| formula | theory | remark | result |
|---|---|---|---|
| largely disordered HfNi on an a-Al2O3 substrate, interfacial oxygen 4.5 nm⁻² | DFT-r2SCAN | a learned potential made the glass; this method failed its lab check | EWF 3.726 eV |
| crystalline Ta3Zr on an a-ZrO2 substrate, interfacial oxygen 4.5 nm⁻² | DFT-r2SCAN | a learned potential made the glass; this method failed its lab check | EWF 3.771 eV |
| La3Nb on amorphous SiO2 | DFT-r2SCAN | a learned potential made the glass | EWF 3.089 eV; Φm of the separated electrode 2.661 eV |
| largely disordered NiPb on an a-ZrO2 substrate | DFT-r2SCAN | a learned potential made the glass; this method failed its lab check | EWF 4.123 eV |
| Pd3Zr on an a-ZrO2 substrate | DFT-r2SCAN | a learned potential made the glass; this method failed a lab check: effective work function on HfO₂ | EWF 4.194 eV |
| crystalline HfTaN2 on an a-ZrO2 substrate, interfacial oxygen 7 nm⁻² | DFT-r2SCAN | a learned potential made the glass; this method failed its lab check | EWF 4.040 eV |
| NiTi on an a-HfSiO4 substrate | DFT-r2SCAN | a learned potential made the glass; this method failed a lab check: effective work function on HfO₂ | EWF 3.96 eV |
| RuY on an a-HfSiO4 substrate | DFT-r2SCAN | a learned potential made the glass; this method failed a lab check: effective work function on HfO₂ | EWF 3.896 eV |